TiOCl2 in Imm2 by r2SCAN+rVV10 -> net magnetic moment per f.u. 0.00 μB